Calculated properties

| Crystal | Space group | Theory | Remark | Result |
|---|---|---|---|---|
| LaNbF7 | P21/c | r2SCAN+rVV10 | - | density 5.07 g/cm³; energy above competing phases 48 meV/atom; cohesive energy 5.71 eV/atom |
| LaRuGe | P4/nmm | r2SCAN meta-GGA | - | superconducting temperature at other mu star (0.10) 2.5 K; superconducting temperature at other mu star (0.16) 1.0 K |
| chalcopyrite AgGaS2 | I-42d, #122 | AMSET without the carriers' screening of phonons (r2SCAN's bands fitted to HSE06's, with spin-orbit coupling) | - | Seebeck coefficient with 10¹⁹ electrons per cm³ at 900 K by AMSET -235 μV/K; rate at which polar phonons scatter electrons in the pure crystal at 900 K 121.5 per ps |
| AuSb2 | P-3m1, #164 | r2SCAN+rVV10 | - | resistivity times mean free path along worst axis 8.44 ×10⁻¹⁶ Ω m² |
| TlSeO3 | P21/c | r2SCAN meta-GGA | - | electrons per atom (filled shells, Tl 6s) 1.3; band centre from the valence band top (filled shells, Tl 6s) -3.67 eV; electrons per atom (filled shells, Tl 6p) 0.7; band centre from the valence band top (filled shells, Tl 6p) -3.76 eV; electrons per atom (filled shells, Se 4p) 2.1; band centre from the valence band top (filled shells, Se 4p) -5.04 eV |
| Yb2Tl | Pnma | r2SCAN meta-GGA | - | states at the Fermi level per eV per atom of its element (Yb 5d) 0.54; states at the Fermi level per eV per atom of its element (Yb 4f) 1.18; states at the Fermi level per eV per atom of its element (Tl 6s) 0.009; states at the Fermi level per eV per atom of its element (Tl 6p) 0.77 |
| Ia-3 Lu2O3(100) on I-4 ZnGa2S4(100) | - | r2SCAN+rVV10 | - | work of separation 1.19 J/m²; shortest distance across 1.82 Å; interface dipole -1.00 eV |
| Mg4Pd2InAl | P-6m2, #187 | r2SCAN meta-GGA | - | quadrupole coupling size (Al) 16.0 MHz; highest NQR line (Al) 4.80 MHz |
| amorphous La47Ga29W14Si10 oxide | - | r2SCAN+rVV10 | a learned potential made the glass | density 5.848 g/cm³; Young's modulus 75.422 GPa; mean coordination of the cations 5.803; mean bond length 2.226 Å; formation energy -2.985 eV/atom |
| Fe2As3 | R-3c | r2SCAN meta-GGA | - | plasma frequency 0.98 eV; rms Fermi velocity 2.30 ×10⁵ m/s; resistivity times mean free path 137 ×10⁻¹⁶ Ω m²; lowest plasma frequency 0.88 eV; highest plasma frequency 1.16 eV; resistivity times mean free path along best axis 118 ×10⁻¹⁶ Ω m² |
| Ta4SiC2 | Cmcm, #63 | r2SCAN meta-GGA | - | states at the Fermi level per eV per atom of its element (Ta 5d) 0.43; states at the Fermi level per eV per atom of its element (Si 3p) 0.093; states at the Fermi level per eV per atom of its element (C 2p) 0.082 |
| SrMgSi | Pnma, #62 | HSE06 + SOC | - | undoped Seebeck coefficient with scattering by density of states (300 K) -246 μV/K; undoped Seebeck coefficient with scattering by density of states (600 K) -217 μV/K; undoped Seebeck coefficient with scattering by density of states (900 K) -139 μV/K |